Computed values

## TaRb₂O₃F (I4mm)
HSEsol results
conventional cell volume: 225.4 Å³
number of atoms in the cell: 14
volume per atom: 16.10 Å³

## WNaKO₂F₄ (P4/nmm)
r²SCAN results
volume of the conventional unit cell: 295.2 Å³
number of atoms in the cell: 18

## SrSbNO₂ (Ima2)
PBEsol results
unit cell volume (20 atoms): 263.2 Å³

## Au₂GePSb (Amm2)
PBEsol results
cell volume V (Z = 4): 440.7 Å³
volume per atom: 22.04 Å³